Calculated properties

## Pt2ZnGa in P4/mmm
r2SCAN results
plasma energy ħω_p: 7.57 eV
root mean square (RMS) electron velocity on the Fermi surface: 12.5 ×10⁵ m/s
electrical resistivity times electron MFP: 11.2 ×10⁻¹⁶ Ω m²
lowest Drude plasma frequency: 6.25 eV
highest plasma frequency ωp in any direction: 9.68 eV
ρ × λ (best axis): 6.85 ×10⁻¹⁶ Ω m²

## La4CTe in C2/c
r2SCAN results
computed bandgap energy: 0.00 eV

## (110)-oriented monoclinic MgV2O6 surface in No. 15, terminated by O (out of VO) over V (out of VO) and O, from the bulk band edges
HSE06 results
E_vac − E_CBM: 5.50 eV

## orthorhombic VZn3 in No. 63
LDA results
remark: doubtful: it includes the strain energy of another functional's geometry
enthalpy of formation: 0.06 eV atom⁻¹

## tetragonal ordered ScSb0.2As0.8 in No. 87
r2SCAN results
Sc 3d partial density of states at the Fermi level per eV per Sc atom: 0.15
Sb 5s partial density of states at the Fermi level per eV per Sb atom: 0.00
Sb 5p partial density of states at the Fermi level per eV per Sb atom: 0.11
As 4s partial density of states at the Fermi level per eV per As atom: 0.00
As 4p partial density of states at the Fermi level per eV per As atom: 0.070

## tetragonal TiPt6Zn in No. 123
r2SCAN results
(ρλ)_max (worst transport axis): 11.6 ×10⁻¹⁶ Ω m²

## tetragonal BaBiSe2F in No. 129, p-type conduction
HSE06 + spin-orbit coupling results
Seebeck coefficient at 900 K and a carrier concentration of 1e+18 cm⁻³: -208 μV K⁻¹
Seebeck coefficient at 900 K and a carrier concentration of 1e+19 cm⁻³: 30 μV K⁻¹
Seebeck coefficient at 900 K and a carrier concentration of 1e+20 cm⁻³: 258 μV K⁻¹
Seebeck coefficient at 900 K and a carrier concentration of 1e+21 cm⁻³: 116 μV K⁻¹

## (NH4)2CrF6 in P-3m1
r²SCAN+U+rVV10 results
unsigned quadrupole coupling constant (QCC) of Cr: 40.1 MHz
highest ν_NQR(Cr): 20.1 MHz
fluorine electric field gradient (Vzz): 9.40 ×10²¹ V/m²
F quadrupolar asymmetry parameter ηQ: 0.36

## tetragonal CsAgCdTe2 in No. 119
r2SCAN results
wavenumber of the lowest-lying optical phonon at the Brillouin zone centre (negative if imaginary): 25.38 cm-1
average electronic part of the relative permittivity: 6.232
n∞ (orientational average): 2.496

## amorphous Ge0.19As0.3Se0.148S0.362
r²SCAN+D3 results
remark: a learned potential made the glass
E_form: -0.124 eV atom⁻¹

## K2U(PO4)2 in P-3
r²SCAN+U results
E_hull: 0.0 meV per atom
mass density: 3.80 g/cc

## Fd-3m Si(100) on C2/c Bi2Se3O10(100)
r²SCAN+rVV10 results
interfacial work of separation: 1.98 J/m²
minimum distance across the interface d_min: 1.64 Å
dipole potential step across the interface: -0.684 eV

## tetragonal KY2Ti2O5S2 in No. 123
r2SCAN results
incompressibility: 80 GPa

## trigonal Zr10Ga6C in No. 162
r2SCAN results
ρa(300 K): 240 micro-ohm cm
c-axis resistivity at 300 K: 76 micro-ohm cm

## ZnAgGaTe3 in Cm
HLE16 results
remark: doubtful
average electronic part of the relative permittivity: 7.511
n∞ (orientational average): 2.741

## (10-10)-oriented hexagonal Ti2IrGa3 surface in No. 194
r2SCAN results
surface energy σ: 1.36 J/m²